First-principles data

AgCsF6Fe in C2/c, No. 15; r²SCAN+U; max. AM spin splitting: 0.18 eV; mean altermagnetic spin-splitting energy ⟨ΔE⟩: 0.050 eV; stabilization energy of the best altermagnetic state over the best non-altermagnetic state: 43.9 meV per magnetic atom
Lu2ZrRh3 in P-3m1; PBE; magnetic moment per atom: 0.00 μ_B/atom
Pt2Ti in Cmmm, No. 65; EAM (force field); lowest Γ-point phonon frequency excluding acoustic modes (imaginary reported as negative): 79.33 cm^-1
BeO4SeTh2 in Pbcm, No. 57; HSE06, of the electrons alone, at long wavelengths; birefringence Δn: 0.052; optical refractive index: 2.309
cubic AgCl6Cs2Tl; r²SCAN+rVV10; formation energy: -1.55 eV per atom
H5P3Si2 in R3, No. 146; HSE06; theoretical electronic band gap: 4.27 eV
SSb4Se2Te3 in Cm, No. 8, freestanding sheet, 3 layers; r²SCAN+D3(BJ); energy of cleavage: 0.31 J m⁻²
K2RhGaH6 in Fm-3m; r²SCAN; largest principal effective mass of holes: 0.11 mₑ; splitting between the top two valence bands at the VBM: 1.79 eV; minimum interband spacing to the next-higher band over near-edge electron states: 0.00 eV; minimum VB1–VB2 splitting over states near the VBM: 1.69 eV; complexity factor N_v*K* for electrons: 68.0
Ge6Mn6Nb in Immm, No. 71; r²SCAN; density: 7.85 g/cc; energy above the convex hull of competing phases: 58 meV/atom; energy of cohesion: 3.94 eV per atom; DOS at E_F: 0.37 per eV per atom
BCoV in Pnma, No. 62; r²SCAN; formation energy: -0.51 eV per atom
CuGe2O5Ti in P3m1, No. 156; rev-vdW-DF2; density: 4.483 g/cc; average nearest-neighbor distance ⟨d_NN⟩: 1.963 angstrom; a: 3.057 angstrom; c lattice constant: 15.41 angstrom; mean bond length between the Ti site and its 6 nearest neighbours: 1.999 angstrom
AuCTa2 in P63/mmc, No. 194; r²SCAN; magnetic moment per atom: 0.00 μ_B/atom
LaPtH3 in Cmcm; r²SCAN; theoretical electronic band gap: 0.00 eV
Cl4FeTi in C2/m, No. 12; r²SCAN+U+rVV10; formation energy: -1.55 eV per atom
LiNiFe2O4 in I-4m2; r²SCAN; density: 5.55 g/cc; energy of cohesion: 4.93 eV per atom; DOS at E_F: 0.215 per eV per atom
MnCrBr6 in Fdd2; r²SCAN+U; formation energy: -0.93 eV per atom